Simulation summary

tetragonal BaLaFe₂O₆ (space group P4/mmm)
functional: r2SCAN+U
states at the Fermi level per eV per atom of its element (Ba 5d): 0.001
states at the Fermi level per eV per atom of its element (La 5d): 0.001
states at the Fermi level per eV per atom of its element (La 4f): 0.002
states at the Fermi level per eV per atom of its element (Fe 3d): 0.12
states at the Fermi level per eV per atom of its element (O 2p): 0.12

orthorhombic Cs₂Zn₃SiP₄ (space group C222), (010) face
functional: r2SCAN
surface energy: 0.28 J/m2